First-principles data

According to PET-OMat-S (machine-learned potential), GeMg$_4$Si (space group R-3m) has a volume of the conventional unit cell (hexagonal axes) of 390.6 Å³, a number of formula units Z of 3 and a volume per atom of 21.70 Å³.
At the GGA-PBEsol level, Ga2Al2BAs5 (space group R3m) shows a unit cell volume (hexagonal axes) of 627.8 Å³, a number of atoms in the cell of 30 and a volume per atom of 20.93 Å³.